Simulation summary

According to r²SCAN, Hf4Ni3Pt (Pmm2) has a resistivity times mean free path along worst axis of 19.2 ×10⁻¹⁶ Ω m².

At the r²SCAN level, CoNi14Rh (Amm2) shows a resistivity times mean free path along worst axis of 9.90 ×10⁻¹⁶ Ω m² and a spin polarisation of current of 50 %.

At the r²SCAN level, La3NiRh2InSn2 (Amm2) shows a resistivity times mean free path along worst axis of 27.5 ×10⁻¹⁶ Ω m².

At the r²SCAN+rVV10 level, La4SiTeSe2 (P2/m) shows a resistivity times mean free path along worst axis of 29.7 ×10⁻¹⁶ Ω m².